DFT results

Ga₅RuHf (space group P4/mmm, No. 123) was studied in HSE06, where its volume equals 16.8 Å³ per atom.